{"compound": "krypton", "space_group": "No. 194", "method": "r2SCAN+D3(BJ)", "unit cell volume (2 atoms) [Å³]": 92.67}
{"compound": "Sn2Bi2Te5", "space_group": "P-3m1", "method": "DFT-LDA", "unit cell volume [Å³]": 288.4, "number of formula units Z": 1}
{"compound": "A15 Nb3Os", "method": "DFT (PBE)", "unit cell volume (8 atoms) [Å³]": 137.4, "volume per atom [Å³]": 17.18}
{"compound": "LaThSbS", "space_group": "No. 160", "method": "r2SCAN meta-GGA", "unit cell volume (hexagonal axes, Z = 3) [Å³]": 346.2, "volume per atom [Å³]": 28.85}
{"compound": "NbCo3Al2", "space_group": "No. 123", "method": "SevenNet-0 (machine-learned potential)", "unit cell volume (Z = 1) [Å³]": 76.09, "volume per atom [Å³]": 12.68}
{"compound": "InWO3", "space_group": "No. 12", "method": "r2SCAN meta-GGA", "unit cell volume (60 atoms) [Å³]": 849.0}
{"compound": "Ti2SiMoC4", "space_group": "No. 12", "method": "r2SCAN meta-GGA", "unit cell volume (16 atoms) [Å³]": 156.1}
{"compound": "GaB3P4", "space_group": "No. 215", "method": "PET-MAD-S 1.6 (machine-learned potential)", "unit cell volume (Z = 1) [Å³]": 108.7, "volume per atom [Å³]": 13.59}
{"compound": "Cs3PrAc2Se6", "space_group": "No. 12", "method": "r2SCAN+rVV10", "unit cell volume [Å³]": 889.0, "number of atoms in the cell": 24}
{"compound": "CsKPb2O3", "space_group": "C2", "method": "MACE-MPA-0+D3(BJ) (machine-learned potential)", "unit cell volume (28 atoms) [Å³]": 689.0, "volume per atom [Å³]": 24.61}
{"compound": "C18H10Cl2O2S2", "space_group": "No. 2", "method": "r2SCAN+D3(BJ)", "unit cell volume [Å³]": 373.4, "number of atoms in the cell": 34}
{"compound": "CsNa4Ca2Lu9O18", "space_group": "No. 12", "method": "r2SCAN meta-GGA", "unit cell volume (68 atoms) [Å³]": 1057, "volume per atom [Å³]": 15.55}